Simulation summary

| crystal | space group | method | result |
|---|---|---|---|
| potassium scandium selenide KScSe2 | P-3m1, #164 | rev-vdW-DF2 | unit-cell volume 105.1 Å³; number of formula units Z 1 |
| LiSc2Ga intermetallic | Fm-3m, #225 | DFT-r2SCAN | unit cell volume (16 atoms) 305.8 Å³ |
| Rb5H3Cl2 | C2/m, #12 | r2SCAN+rVV10 | unit cell volume 597.6 Å³; number of formula units Z 2; volume per atom 29.88 Å³ |
| I | Pm-3m, #221 | DFT-PBE | volume of the conventional unit cell 41.47 Å³; number of atoms in the cell 1; volume per atom 41.47 Å³ |
| Cd2HgSSe2 | I-4m2, #119 | DFT-PBEsol | unit cell volume (12 atoms) 327.4 Å³ |
| lanthanum zirconium cobalt silicide LaZrCo2Si2 | P-3m1, #164 | DFT-r2SCAN | cell volume (Z = 1) 106.1 Å³; volume per atom 17.69 Å³ |
| La2Zr3Zn2 intermetallic | R3m, #160 | PET-MAD-S 1.6 (machine-learned potential) | volume of the unit cell (hexagonal axes, 21 atoms) 514.6 Å³ |
| zirconium vanadium bromide ZrVBr6 | P-31m, #162 | rVV10 | conventional cell volume (Z = 1) 238.5 Å³ |
| MgGa12 | Im-3 | DFT-r2SCAN | volume of the unit cell (Z = 2) 470.7 Å³; volume per atom 18.10 Å³ |
| niobium iridium silicide NbIr3Si4 | R3, #146 | DFT-r2SCAN | cell volume V (hexagonal axes) 345.6 Å³; number of formula units Z 3 |
| AgCuAl4 intermetallic | P4/mmm, #123 | DFT-PBE | volume of the unit cell (6 atoms) 107.6 Å³; volume per atom 17.93 Å³ |
| Sn7SSe4Te2 | R-3m, #166 | DFT-r2SCAN | conventional cell volume (hexagonal axes, Z = 3) 1185 Å³; volume per atom 28.21 Å³ |
| indium gallium aluminum arsenide In2Ga3AlAs6 | Cm, #8 | DFT-PBEsol | unit cell volume (24 atoms) 586.6 Å³; volume per atom 24.44 Å³ |
| potassium strontium cobalt hydride KSrCoH6 | F-43m, #216 | DFT-r2SCAN | unit-cell volume (36 atoms) 428.0 Å³ |
| C8Br8O2Te2 | P-1, #2 | rVV10 | unit-cell volume (Z = 1) 460.1 Å³ |
| Li2HPS4 | P1, #1 | PET-MAD-S 1.6+D3(BJ) (machine-learned potential) | volume of the conventional unit cell (Z = 1) 146.2 Å³; volume per atom 18.28 Å³ |
| rubidium potassium silver chloride RbKAgCl3 | P21/m, #11 | r2SCAN+rVV10 | conventional cell volume (Z = 2) 371.5 Å³ |
| cesium copper americium bromide Cs2CuAmBr6 | Fm-3m, #225 | r2SCAN+rVV10 | unit cell volume 1322 Å³; number of formula units Z 4 |
| scandium gallium aluminum nitride Sc3GaAl2N6 | Amm2, #38 | DFT-r2SCAN | unit cell volume 284.8 Å³; number of formula units Z 2 |
| magnesium beryllium indium telluride MgBeIn2Te5 | P1, #1 | DFT-r2SCAN | cell volume V 296.7 Å³; number of formula units Z 1 |
| tantalum boride Ta2B | P-3m1, #164 | DFT-r2SCAN | unit-cell volume (Z = 1) 43.53 Å³; volume per atom 14.51 Å³ |
| LaIr2Zn2 intermetallic | I4/mmm, #139 | DFT-r2SCAN | unit cell volume (Z = 2) 185.2 Å³ |
| NaCd2InSe2S2 | Fmm2, #42 | DFT-PBEsol | unit cell volume (32 atoms) 869.5 Å³ |
| magnesium nickel bromide MgNiBr4 | R-3m, #166 | r2SCAN+U+rVV10 | cell volume V (hexagonal axes, 18 atoms) 450.4 Å³; volume per atom 25.02 Å³ |
| Ba2Cu2SO3 | Fmmm | DFT-HSE06 | cell volume 563.2 Å³; number of atoms in the cell 32; volume per atom 17.60 Å³ |
| Ba3PdBi2 | Pnma | r2SCAN+rVV10 | cell volume V 895.4 Å³; number of formula units Z 4 |
| K4I3Cl | Pm-3m | DFT-PBE | cell volume V 347.1 Å³; number of formula units Z 1 |
| Hg2SeTe | P3m1, #156 | MACE-MPA-0 (machine-learned potential) | volume of the unit cell 136.3 Å³; number of formula units Z 1 |
| Rh3In4 | R-3m | DFT-PBEsol | cell volume V (hexagonal axes, 21 atoms) 378.4 Å³; volume per atom 18.02 Å³ |
| magnesium zinc silicide MgZnSi | F-43m, #216 | DFT-r2SCAN | unit cell volume 211.3 Å³; number of atoms in the cell 12 |
| VRh | P4/mmm | DFT-PBE | cell volume 27.34 Å³; number of atoms in the cell 2 |
| bismuth iron fluoride BiFeF6 | R-3, #148 | r2SCAN+U | unit cell volume (hexagonal axes) 364.3 Å³; number of formula units Z 3 |